Calculated properties

Formula, Space group, Case, Method, Paramagnetic DMFT band gap [eV], Maximum persistent local magnetic moment along one axis in the paramagnetic state (DMFT) [μB], Largest instantaneous local magnetic moment along one axis from DMFT [μB]
Co3Ni4Pt, P4/mmm, "double counting: fixed, bands: r2scan, kelvin: 600", "r2SCAN+DMFT at 600 K with a fixed double counting, paramagnetic", 0.0, 0.77, 1.58